Calculated properties

crystal, space group, theory, onset of direct absorption at 1 per μm [eV], theoretical onset above band gap [eV], onset of direct absorption at 10 per μm [eV], direct absorption at 589 nm [per μm], efficiency of an ideal solar cell 0.5 μm thick by direct absorption [%]
orthorhombic In2O4Sr, #62, r2SCAN shifted to the HSE06 gap, 3.78, 0.31, 4.52, 0.00, 0.4